DFT results

- FeNbO4 [P212121]: r2SCAN+U magnetic moment 0.00 μB per formula unit
- GaV2 [Cmcm]: r2SCAN magnetic moment 0.00 μB per formula unit
- O2SbY2 [I4/mmm]: PBEsol magnetic moment 0.00 μB per formula unit
- Ca2FeMgSn2 [P4/nmm]: r2SCAN magnetic moment 0.00 μB per formula unit
- Ti4Ni9Pd3 [Amm2]: r2SCAN magnetic moment 0.00 μB per formula unit
- WRe5Ga6Si6 [Pmm2]: r2SCAN magnetic moment 0.00 μB per formula unit
- AuBS2 [I-42d]: r2SCAN magnetic moment 0.00 μB per formula unit
- NpPb2Rb3S6 [C2/m]: r2SCAN+rVV10 magnetic moment 0.00 μB per formula unit
- CsTlFe2O4 [R-3]: r2SCAN+U magnetic moment 0.00 μB per formula unit
- Am2LaNiO6 [P2/m]: r2SCAN magnetic moment 11.0 μB per formula unit
- BaN4WZr [P-1]: r2SCAN magnetic moment 0.00 μB per formula unit
- Bi2OSe2 [P4/nmm]: vdW-DF3-opt2 magnetic moment 0.00 μB per formula unit